According to r2SCAN with HSE06 band edges, the Te_C defect in carbon (space group Fd-3m) (at the defect's most favorable μ limit) has a formation energy with Fermi level at valence band top (charge +2) of 13.39 eV, a formation energy with Fermi level at valence band top (charge +1) of 16.50 eV and a formation energy with Fermi level at valence band top (charge 0) of 20.56 eV.

According to r2SCAN with HSE06 band edges, the V_Ge defect in diopside-type CaMgGe2O6 (at the defect's most favorable μ limit) has a formation energy with Fermi level at valence band top (charge -4) of 17.71 eV.